formula & space group & case & method & remark & result \\
\hline
Sc$_6$IrGe$_2$ & P$\bar{6}$2m & - & DFT (r2SCAN) & - & interband ε2 (3 eV) 11; interband ε2 (5 eV) 8.3 \\
BeO$_2$H$_2$ (001) [P2$_1$2$_1$2$_1$]/Ba$_2$PdF$_6$ (100) [Cmce] heterostructure & - & - & r²SCAN+rVV10 with HSE06 band edges & - & valence offset (film less substrate) -0.768 eV; conduction offset (film less substrate) 2.81 eV \\
SrAl$_2$H$_2$ & P$\bar{3}$m1 & - & DFT (r2SCAN) & - & shear modulus 39.7 GPa; Young's modulus 92.1 GPa; Poisson ratio 0.16; density 2.82 g/cm³; hydrostatic bulk modulus 42.1 GPa; universal anisotropy index 0.57 \\
InSbS3 & Pnma & Sb on In's site & r²SCAN+rVV10 with HSE06 band edges & further charges may be stable & transition level above valence band (+2/+1) 0.95 eV; transition level below conduction band (+2/+1) 1.19 eV; transition level above valence band (+1/0) 0.95 eV; transition level below conduction band (+1/0) 1.18 eV \\
KLa$_2$FeO$_6$ & R$\bar{3}$ & - & DFT-PBEsol & - & bulk modulus 66 GPa \\
CeBi3S6 & P21/m & - & r²SCAN+rVV10 & - & calculated least direct gap 0.62 eV; calculated band gap with spin-orbit coupling 0.06 eV \\
LiTbO$_2$ & Pnma & - & DFT (r2SCAN) & 4f levels left out & energy above hull 0.0 meV/atom; density 6.53 g/cm³ \\
monoclinic HfO$_2$ & - & Y$_{Hf}$-Ti$_{Hf}$ & hybrid DFT (HSE06) & the host may rearrange around Ti_Hf–Y_Hf(+1); the host may rearrange around Y_Hf(+1) & binding energy (positive if they attract) (Fermi level at the host's own trapped hole's level) 0.18 eV \\
ordered BaS$_{0.2}$Se$_{0.8}$ & Immm & - & DFT-PBEsol & - & energy of formation -2.07 eV/atom \\
ordered Mg$_{0.5}$Cd$_{0.5}$Se$_{0.5}$S$_{0.5}$ & P3m1 & - & r²SCAN+rVV10 & - & mean electron mass 0.20 m_e \\
ICl$_3$ & P$\bar{1}$ & at 0.5 GPa & DFT (LDA) & - & mean electron mass 0.61 m_e \\
Ga$_3$VO$_7$ & R3m & electron transport & r²SCAN with spin–orbit coupling & The electrons are so heavy that they may hop rather than move in bands, which the calculation assumes & Seebeck coefficient at 600 K (doping 1e+18 per cm³) -874 μV/K; Seebeck coefficient at 600 K (doping 1e+19 per cm³) -676 μV/K; Seebeck coefficient at 600 K (doping 1e+20 per cm³) -478 μV/K; Seebeck coefficient at 600 K (doping 1e+21 per cm³) -278 μV/K \\
C$_{20}$H$_{36}$BrCuN$_4$ & I$\bar{4}$m2 & - & r²SCAN+rVV10 & - & electron mass (in the ab plane) 9.0 m_e; electron mass (along c) 3.6 m_e \\
AgPtScO$_4$ & Imma & - & r²SCAN with spin–orbit coupling & - & valence spin splitting 0.00 meV; valence spin splitting coefficient α 0.00 eV Å; conduction spin splitting 0.00 meV; conduction spin splitting coefficient α 0.00 eV Å \\
V$_4$Mo$_2$Al$_3$C$_3$ & C2/c & - & DFT (r2SCAN) & - & interband ε2 (0.5 eV) 53; interband ε2 (0.75 eV) 25; interband ε2 (1 eV) 18; interband ε2 (1.25 eV) 17; interband ε2 (1.5 eV) 21; interband ε2 (2 eV) 14 \\
Na2Sc2TiS6 & C2/m & - & DFT (r2SCAN) & - & energy above hull 18 meV/atom; cohesive energy 4.82 eV/atom; density 2.70 g/cm³ \\